Calculated properties

Within r2SCAN+SOC, Te_{Hf} in scheelite-type GeHfO₄ (1 in 4) is found to have a calculated maximum bandgap in the neighbourhood of the Fermi energy of 3.661 eV and a calculated ε(lowest unoccupied) − ε(highest occupied) of 3.661 eV.